First-principles data

intermetallic PtPd [Pmmn] was studied in r²SCAN, where its conventional cell volume (Z = 2) equals 60.46 Å³ and its volume per atom equals 15.12 Å³.

CdGaPSe [R3m] was studied in r²SCAN, where its unit cell volume (hexagonal axes, Z = 3) equals 288.1 Å³ and its volume per atom equals 24.00 Å³.

intermetallic Os₂HfSn [Fm-3m] was studied in GGA-PBE, where its volume of the unit cell equals 272.8 Å³, its number of atoms in the cell equals 16 and its volume per atom equals 17.05 Å³.

Within r²SCAN+rVV10, D019 Ti3Ga [P63/mmc] is found to have a cell volume (8 atoms) of 128.2 Å³.

Within r²SCAN+rVV10, TmCoCl (thulium cobalt chloride) [P-3m1] is found to have a volume of the unit cell (Z = 2) of 126.5 Å³.

MgSn₂As₂ (magnesium tin arsenide) [C2/m] was studied in MACE-MPA-0 (machine-learned potential), where its unit-cell volume (10 atoms) equals 245.9 Å³.

Within r²SCANh, HgCoC₄N₄Se₃S [P1] is found to have a unit-cell volume (14 atoms) of 307.0 Å³.

Within MS1, BiTe (bismuth telluride) [P4/mmm] is found to have a cell volume of 65.50 Å³ and a number of formula units Z of 1.

Within MACE-MPA-0 (machine-learned potential), FeCoB (iron cobalt boride) [Pbcm] is found to have a unit cell volume (12 atoms) of 105.2 Å³ and a volume per atom of 8.770 Å³.

Within SCAN+rVV10, BaHfTe₃ (barium hafnium telluride) [R-3c] is found to have a unit cell volume (hexagonal axes, Z = 6) of 1031 Å³.

Within optPBE-vdW, Sc₂SiGeS₆ [R3] is found to have a volume of the conventional unit cell (hexagonal axes) of 669.9 Å³ and a number of formula units Z of 3.

Within r²SCAN, Cu₂Ti₁₂Li₆B₃₂Br [R-3m] is found to have a cell volume (hexagonal axes) of 1609 Å³, a number of atoms in the cell of 159 and a volume per atom of 10.12 Å³.

Within PET-OMat-S (machine-learned potential), InBN₂ [P3m1] is found to have a cell volume (Z = 2) of 85.93 Å³ and a volume per atom of 10.74 Å³.

Within HSE, Hf2ZrCN2 [Fmmm] is found to have a conventional cell volume (Z = 4) of 288.0 Å³.

intermetallic MgMn₂Ga [I4/mmm] was studied in r²SCAN, where its unit cell volume (8 atoms) equals 125.8 Å³.

stannite-type SnZnCu₂S₄ was studied in r²SCAN, where its unit cell volume equals 317.0 Å³ and its number of formula units Z equals 2.